According to r2SCAN+U, CaMnO3 (Pnma) has a cell volume of 206.0 Å³ and a number of atoms in the cell of 20.
At the GGA-PBEsol level, CoMgN (P4_2/mmc, #131) shows a cell volume of 68.88 Å³ and a number of atoms in the cell of 6.
At the r²SCAN level, SmNaCs2Cl6 (Fm-3m, #225) shows a cell volume (Z = 4) of 1269 Å³ and a volume per atom of 31.73 Å³.
At the r2SCAN+U level, ScFeSi2O7 (C2, #5) shows a cell volume (Z = 2) of 243.8 Å³.
At the HSE level, ZrBi6O12 (R-3, #148) shows a cell volume (hexagonal axes, Z = 3) of 874.9 Å³.
According to r²SCAN, LiBiH6 (P312) has a cell volume (8 atoms) of 86.01 Å³ and a volume per atom of 10.75 Å³.
According to PET-OMAD-S (machine-learned potential), Be4SeS3 (Amm2) has a cell volume of 248.5 Å³ and a number of formula units Z of 2.
At the MACE-MPA-0 (machine-learned potential) level, ordered Cd0.5Zn0.5Al2O4 (F-43m, #216) shows a cell volume (56 atoms) of 575.2 Å³.